{"compound": "Nb", "method": "GGA-PBEsol", "remark": "doubtful", "electrical resistivity at 300 K [uOhm cm]": 16.3, "experimental value": "resistivity = 12.5 μΩ cm (standard conditions)"}
{"compound": "intermetallic Rh3Ag", "space_group": "P4/mmm", "method": "GGA-PBE", "remark": "without LO-TO splitting", "highest-frequency Γ mode without LO–TO splitting [cm⁻¹]": 236}
{"compound": "Y6Th9P16 (yttrium thorium phosphide)", "space_group": "R-3m", "method": "r²SCAN", "energy above the lowest-energy combination of other phases [meV/atom]": 49, "electronic DOS g(EF) [per eV per atom]": 0.29}
{"compound": "Bi8GaB23S48", "space_group": "P1", "method": "HSE06, on the structure from r2SCAN+rVV10, of the electrons alone, at long wavelengths", "refractive index from the HSE06 hybrid functional": 2.274, "optical birefringence from the HSE06 hybrid functional": 0.451}